cubic Sr$_3$AlO (strontium aluminum oxide) in Pm$\bar{3}$m
functional: r²SCAN
unit-cell volume (5 atoms): 137.9 Å³
volume per atom: 27.59 Å³

orthorhombic GaAl$_4$SbAs$_4$ in Imm2
functional: r²SCAN
cell volume: 480.6 Å³
number of atoms in the cell: 20
volume per atom: 24.03 Å³

triclinic Mg$_2$ZnCd$_3$Se$_4$Te$_2$ in P1
functional: PET-OMAD-S (machine-learned potential)
volume of the conventional unit cell: 341.2 Å³
number of formula units Z: 1

cubic VPtSi (vanadium platinum silicide) in F$\bar{4}$3m
functional: PBEsol
volume of the unit cell: 191.0 Å³
number of formula units Z: 4

monoclinic RbHgF$_4$ (rubidium mercury fluoride) in C2/c
functional: r²SCAN
volume of the conventional unit cell: 435.4 Å³
number of atoms in the cell: 24

orthorhombic sodium aluminum tetrafluoride in Cmcm
functional: r2SCAN+rVV10
cell volume V (24 atoms): 299.3 Å³

orthorhombic Ca-Rh-Sn compound CaRh$_2$Sn$_2$ in Fmmm
functional: HSE06
cell volume V (20 atoms): 430.9 Å³
volume per atom: 21.55 Å³

tetragonal Au$_2$CdGeSe$_4$ in I$\bar{4}$2m
functional: r²SCAN
cell volume V: 417.7 Å³
number of formula units Z: 2

trigonal Ta$_3$W$_2$CN$_4$ in P3m1
functional: r²SCAN
volume of the conventional unit cell: 106.1 Å³
number of atoms in the cell: 10

bcc elemental iron
functional: r²SCAN
cell volume V: 23.45 Å³
number of atoms in the cell: 2
volume per atom: 11.73 Å³

A15 Mo$_3$Ir
functional: LDA
conventional cell volume (Z = 2): 119.1 Å³

In2AlP3 in P3m1
functional: PBE
volume of the unit cell (Z = 2): 293.7 Å³

Ge7Si5 in Cm
functional: Tersoff (force field)
conventional cell volume (Z = 2): 515.8 Å³

trigonal Sr$_3$Ga$_3$Ge$_2$SbO$_{14}$ in P321
functional: HSE06
unit-cell volume (23 atoms): 313.3 Å³

YSc3Ni4 in R-3m
functional: PET-OMat-S (machine-learned potential)
cell volume V (hexagonal axes, 24 atoms): 403.3 Å³

triclinic MgSc$_2$O$_4$ (magnesium scandium oxide) in P$\bar{1}$
functional: r2SCAN+U
volume of the unit cell: 699.9 Å³
number of atoms in the cell: 63

triclinic BaZnW$_2$Te$_6$ (barium zinc tungsten telluride) in P$\bar{1}$
functional: r²SCAN
unit cell volume: 2525 Å³
number of atoms in the cell: 80

Ba3PCl3 in Pm-3m
functional: PET-OMat-S (machine-learned potential)
unit cell volume (Z = 1): 266.6 Å³
volume per atom: 38.09 Å³

rhombohedral Li$_4$YP$_2$ (lithium yttrium phosphide) in R$\bar{3}$m
functional: r2SCAN+D4
cell volume (hexagonal axes, Z = 3): 324.7 Å³

cubic Li$_3$NbS$_4$ (lithium niobium sulfide) in P$\bar{4}$3m
functional: PET-MAD-S 1.6+D3(BJ) (machine-learned potential)
cell volume: 213.9 Å³
number of atoms in the cell: 8

orthorhombic CuAgSb$_2$O$_4$ in Pmn2$_1$
functional: r²SCAN
unit cell volume: 235.2 Å³
number of formula units Z: 2

tetragonal Y-Mo-Ga compound YMoGa in P4/nmm
functional: PBEsol
unit cell volume (Z = 2): 118.0 Å³

Zn2AgS4 in Fd-3m
functional: SevenNet-0 (machine-learned potential)
conventional cell volume (Z = 8): 1116 Å³

triclinic Ni-Cu-Ag compound Ni$_4$CuAg in P$\bar{1}$
functional: MACE-MPA-0 (machine-learned potential)
volume of the conventional unit cell (Z = 1): 73.19 Å³

orthorhombic Mn-Co-Ni compound Mn$_2$CoNi in Pmmm
functional: MEAM (force field)
cell volume (4 atoms): 46.18 Å³

monoclinic FrRbO$_4$ (francium rubidium oxide) in C2/m
functional: PBEsol
volume of the conventional unit cell (Z = 2): 250.4 Å³

tetragonal LiBiO$_2$ (lithium bismuth oxide) in P4mm
functional: optB86b-vdW
cell volume V: 56.28 Å³
number of formula units Z: 1

Cs3CuGe4 in Pmmn
functional: PBEsol
unit cell volume: 545.7 Å³
number of formula units Z: 2

trigonal ordered MoSe$_{1.5}$Te$_{0.5}$ in P$\bar{3}$m1
functional: PBE+D3(BJ)
volume of the unit cell: 248.2 Å³
number of atoms in the cell: 12

monoclinic Sc$_5$TaC$_4$ (scandium tantalum carbide) in C2/m
functional: r²SCAN
unit cell volume (Z = 2): 297.0 Å³

beta-Zn2P2O7 in C2/m
functional: PBE
unit cell volume: 246.8 Å³
number of formula units Z: 2

KBiO3 in Pn-3
functional: r²SCAN
cell volume V (Z = 12): 1012 Å³